Within r²SCAN+rVV10, Ba₂Ag₄SnBi₃ (P4̄m2) is found to have a real dielectric function ε_1(633 nm) of 6.2 and an ε_2 at 633 nm of 13.
Within r2SCAN, EuAl2Si2 (P-3m1) is found to have a real dielectric function ε_1(633 nm) of 12 and an ε_2 at 633 nm of 10.
CoIrZnGe (F4̄3m) was studied in r2SCAN, where its real dielectric function ε_1(633 nm) equals -4.2 and its ε_2 at 633 nm equals 24.
Within r2SCAN, CaPd₃S₄ (Pm3̄n) is found to have a real dielectric function ε_1(633 nm) of 9.1 and an ε_2 at 633 nm of 17.
Ge₂AsTe₄ (C2/m) was studied in r²SCAN+rVV10, where its real dielectric function ε_1(633 nm) equals 6.6 and its ε_2 at 633 nm equals 37.
Within r2SCAN, MoPt2GeSi2 (Pmc21) is found to have a real dielectric function ε_1(633 nm) of 12 and an ε_2 at 633 nm of 18.
Ti₄AlN₂ (Cmcm) was studied in r2SCAN, where its real dielectric function ε_1(633 nm) equals 2.7 and its ε_2 at 633 nm equals 20.
Sc₂ZrN (Immm) was studied in r2SCAN, where its real dielectric function ε_1(633 nm) equals -0.25 and its ε_2 at 633 nm equals 16.